Calculated properties

Crystal & Space group & Theory & 450 nm reflectance [%] & 550 nm reflectance [%] & 633 nm reflectance [%] & 650 nm reflectance [%] \\
\hline
TiTc$_4$Al & Cmmm & r2SCAN & 64 & 59 & 59 & 59 \\